First-principles data

Ga<sub>2</sub>AlAs<sub>3</sub> (I-4m2)
functional: GGA-PBEsol
wavenumber of the lowest-lying optical phonon at the Brillouin zone centre (negative if imaginary): 71.69 cm^-1
lattice thermal conductivity at 300 K, averaged over x, y and z: 30.28 W/(m·K)
κ<sub>lat</sub> ⊥ c at 300 K: 32.64 W/(m·K)
isotropic average of the lattice thermal conductivity tensor at 300 K in the absence of isotopic disorder: 30.69 W/(m·K)

ZrTaRu<sub>2</sub> (Fm-3m)
functional: HISS
wavenumber of the lowest-lying optical phonon at the Brillouin zone centre (negative if imaginary): 154.8 cm^-1